With r²SCAN+U, we obtain for MnMoF6 (space group P-1) a 3d orbital population per Mn atom (occupied states) of 5.1, a band center ε_3d − E_VBM of occupied Mn states of -1.70 eV, a 4d orbital population per Mo atom (occupied states) of 3.4, a band center ε_4d − E_VBM of occupied Mo states of -3.92 eV, a 2p orbital population per F atom (occupied states) of 5.6 and a band center ε_2p − E_VBM of occupied F states of -4.51 eV. With r2SCAN, we obtain for BaB4Se7 (space group #31) a 5p orbital population per Ba atom (occupied states) of 6.0, a band center ε_5p − E_VBM of occupied Ba states of -12.64 eV, a 2p orbital population per B atom (occupied states) of 2.4, a 4p orbital population per Se atom (occupied states) of 4.3 and a band center ε_4p − E_VBM of occupied Se states of -2.99 eV. Calculations on ZrCeBa2S6 (space group #14) with r²SCAN+rVV10 yield a 3p orbital population per S atom (occupied states) of 4.9 and a band center ε_3p − E_VBM of occupied S states of -1.52 eV. Calculations on TiCeRbSe4 (space group #11) with r²SCAN+rVV10 yield a 4p orbital population per Rb atom (occupied states) of 6.0, a band center ε_4p − E_VBM of occupied Rb states of -11.03 eV, a 5d orbital population per Ce atom (occupied states) of 1.7, a 4f orbital population per Ce atom (occupied states) of 1.2, a band center ε_4f − E_VBM of occupied Ce states of -0.19 eV and a 3d orbital population per Ti atom (occupied states) of 2.7. With r2SCAN, we obtain for InCu4Ti (space group #216) a 5p orbital population per In atom (occupied states) of 3.0 and an occupied In 5p band centre relative to E_F of -3.56 eV. Calculations on vanadium oxydifluoride (space group #1) with r²SCAN+U yield a 3d orbital population per V atom (occupied states) of 2.9, a band center ε_3d − E_VBM of occupied V states of -3.48 eV, a 2p orbital population per O atom (occupied states) of 4.6, a band center ε_2p − E_VBM of occupied O states of -3.50 eV, a 2p orbital population per F atom (occupied states) of 5.6 and a band center ε_2p − E_VBM of occupied F states of -4.70 eV. With r2SCAN, we obtain for Pd4CaSr2As3 (space group #115) a 4d orbital population per Pd atom (occupied states) of 9.4, an occupied Pd 4d band centre relative to E_F of -3.13 eV, a 4s orbital population per As atom (occupied states) of 1.7, an occupied As 4s band centre relative to E_F of -11.28 eV, a 4p orbital population per As atom (occupied states) of 4.1 and an occupied As 4p band centre relative to E_F of -3.25 eV. With r²SCAN+rVV10, we obtain for BiSnIn2 (space group #99) a 5p orbital population per Sn atom (occupied states) of 2.2, an occupied Sn 5p band centre relative to E_F of -3.14 eV, a 6s orbital population per Bi atom (occupied states) of 1.9, an occupied Bi 6s band centre relative to E_F of -10.71 eV, a 6p orbital population per Bi atom (occupied states) of 3.0 and an occupied Bi 6p band centre relative to E_F of -2.84 eV. Calculations on Cu3Pr3Sb4 (space group #220) with r2SCAN yield a 5p orbital population per Sb atom (occupied states) of 3.8 and a band center ε_5p − E_VBM of occupied Sb states of -2.58 eV. With r²SCAN+rVV10, we obtain for C24H44N2O4 (space group #2) a 2p orbital population per N atom (occupied states) of 3.6 and a band center ε_2p − E_VBM of occupied N states of -4.12 eV. With r2SCAN, we obtain for Au5Sn2Ge2 (space group C2/m) a 5d orbital population per Au atom (occupied states) of 9.6, an occupied Au 5d band centre relative to E_F of -4.97 eV, a 5s orbital population per Sn atom (occupied states) of 1.7, an occupied Sn 5s band centre relative to E_F of -6.97 eV, a 5p orbital population per Sn atom (occupied states) of 2.5 and an occupied Sn 5p band centre relative to E_F of -3.69 eV. With r²SCAN+rVV10, we obtain for ZrTlRbBr6 (space group #163) a 4p orbital population per Rb atom (occupied states) of 6.0, a band center ε_4p − E_VBM of occupied Rb states of -9.36 eV, a 6s orbital population per Tl atom (occupied states) of 2.0, a band center ε_6s − E_VBM of occupied Tl states of -3.04 eV, a 6p orbital population per Tl atom (occupied states) of 0.8 and a 4d orbital population per Zr atom (occupied states) of 2.5. With r2SCAN, we obtain for Ag3RuLa4 (space group #123) a 5d orbital population per La atom (occupied states) of 2.3, an occupied La 5d band centre relative to E_F of -1.82 eV, a 4f orbital population per La atom (occupied states) of 0.2, an occupied La 4f band centre relative to E_F of -1.49 eV, a 4d orbital population per Ru atom (occupied states) of 7.4 and an occupied Ru 4d band centre relative to E_F of -1.72 eV. With r2SCAN, we obtain for Al2CuGd (space group #65) a 5d orbital population per Gd atom (occupied states) of 2.3, an occupied Gd 5d band centre relative to E_F of -1.98 eV, a 4f orbital population per Gd atom (occupied states) of 7.0, an occupied Gd 4f band centre relative to E_F of -5.26 eV, a 3d orbital population per Cu atom (occupied states) of 9.7 and an occupied Cu 3d band centre relative to E_F of -3.71 eV. Calculations on La6SbS4 (space group #63) with r²SCAN+rVV10 yield a 5p orbital population per Sb atom (occupied states) of 3.7, an occupied Sb 5p band centre relative to E_F of -2.63 eV, a 3p orbital population per S atom (occupied states) of 4.4 and an occupied S 3p band centre relative to E_F of -4.62 eV. With r2SCAN, we obtain for InPd4Ba4 (space group #86) a 5p orbital population per In atom (occupied states) of 2.4 and an occupied In 5p band centre relative to E_F of -2.15 eV. With r2SCAN, we obtain for InZnAg2S4 (space group #82) a 4d orbital population per Ag atom (occupied states) of 9.7, an occupied Ag 4d band centre relative to E_F of -3.17 eV, a 3d orbital population per Zn atom (occupied states) of 10, an occupied Zn 3d band centre relative to E_F of -6.37 eV, a 5s orbital population per In atom (occupied states) of 0.9 and an occupied In 5s band centre relative to E_F of -6.62 eV. Calculations on Nb2BiO6 (space group #12) with r2SCAN yield a 2p orbital population per O atom (occupied states) of 4.8 and an occupied O 2p band centre relative to E_F of -5.91 eV. Calculations on Cu2TiMg (space group #225) with r2SCAN yield a 3d orbital population per Ti atom (occupied states) of 3.2, an occupied Ti 3d band centre relative to E_F of -1.62 eV, a 3d orbital population per Cu atom (occupied states) of 9.7 and an occupied Cu 3d band centre relative to E_F of -3.34 eV. Calculations on FeHf10Sb5 (space group #97) with r2SCAN yield a 5d orbital population per Hf atom (occupied states) of 3.2, an occupied Hf 5d band centre relative to E_F of -2.00 eV, a 3d orbital population per Fe atom (occupied states) of 6.7, an occupied Fe 3d band centre relative to E_F of -2.41 eV, a 5s orbital population per Sb atom (occupied states) of 1.4 and an occupied Sb 5s band centre relative to E_F of -10.65 eV. Calculations on AlScZn3O6 (space group #160) with r2SCAN yield a 2p orbital population per O atom (occupied states) of 5.2 and a band center ε_2p − E_VBM of occupied O states of -2.99 eV. Calculations on CsSb (space group P212121) with r²SCAN+rVV10 yield a 5p orbital population per Cs atom (occupied states) of 6.0, a band center ε_5p − E_VBM of occupied Cs states of -9.65 eV, a 5s orbital population per Sb atom (occupied states) of 1.7, a band center ε_5s − E_VBM of occupied Sb states of -8.64 eV, a 5p orbital population per Sb atom (occupied states) of 3.9 and a band center ε_5p − E_VBM of occupied Sb states of -1.76 eV. With r2SCAN, we obtain for Al2Ba3Si4 (space group #12) a 5p orbital population per Ba atom (occupied states) of 6.0, an occupied Ba 5p band centre relative to E_F of -13.78 eV, a 3p orbital population per Al atom (occupied states) of 2.6, an occupied Al 3p band centre relative to E_F of -3.21 eV, a 3p orbital population per Si atom (occupied states) of 3.4 and an occupied Si 3p band centre relative to E_F of -3.09 eV. Calculations on Pd4MgCa3 (space group #123) with r2SCAN yield a 4d orbital population per Pd atom (occupied states) of 9.7 and an occupied Pd 4d band centre relative to E_F of -2.80 eV. With r²SCAN+rVV10, we obtain for ZnK2GeS4 (space group #82) a 3p orbital population per K atom (occupied states) of 6.0, a band center ε_3p − E_VBM of occupied K states of -12.85 eV, a 3d orbital population per Zn atom (occupied states) of 10, a band center ε_3d − E_VBM of occupied Zn states of -6.01 eV, a 4s orbital population per Ge atom (occupied states) of 1.2 and a band center ε_4s − E_VBM of occupied Ge states of -9.86 eV. With r2SCAN, we obtain for Cu2La2CaO6 (space group #139) a 2p orbital population per O atom (occupied states) of 5.0 and a band center ε_2p − E_VBM of occupied O states of -3.15 eV. With r2SCAN, we obtain for Cu4MgGe2 (space group #166) a 3d orbital population per Cu atom (occupied states) of 9.8, an occupied Cu 3d band centre relative to E_F of -3.34 eV, a 4s orbital population per Ge atom (occupied states) of 1.7, an occupied Ge 4s band centre relative to E_F of -8.84 eV, a 4p orbital population per Ge atom (occupied states) of 3.7 and an occupied Ge 4p band centre relative to E_F of -3.38 eV. Calculations on PtMgSm (space group #189) with r2SCAN yield a 5d orbital population per Sm atom (occupied states) of 2.3, an occupied Sm 5d band centre relative to E_F of -2.48 eV, a 5d orbital population per Pt atom (occupied states) of 9.2 and an occupied Pt 5d band centre relative to E_F of -3.52 eV. With r²SCAN+U, we obtain for Cs2CoTeO6 (space group C2/m) a 5p orbital population per Te atom (occupied states) of 1.2, a band center ε_5p − E_VBM of occupied Te states of -4.89 eV, a 2p orbital population per O atom (occupied states) of 5.0 and a band center ε_2p − E_VBM of occupied O states of -2.28 eV. With r²SCAN+rVV10, we obtain for MnRa2As2 (space group #72) a 3d orbital population per Mn atom (occupied states) of 5.5, a band center ε_3d − E_VBM of occupied Mn states of -2.77 eV, a 4s orbital population per As atom (occupied states) of 1.8, a band center ε_4s − E_VBM of occupied As states of -9.54 eV, a 4p orbital population per As atom (occupied states) of 4.8 and a band center ε_4p − E_VBM of occupied As states of -1.55 eV. Calculations on B19 RhMo (space group #51) with r2SCAN yield a 4d orbital population per Mo atom (occupied states) of 5.2, an occupied Mo 4d band centre relative to E_F of -2.57 eV, a 4d orbital population per Rh atom (occupied states) of 8.1 and an occupied Rh 4d band centre relative to E_F of -3.14 eV. With r2SCAN, we obtain for La3Ca3Ge4 (space group #38) a 4p orbital population per Ge atom (occupied states) of 3.3 and an occupied Ge 4p band centre relative to E_F of -1.72 eV.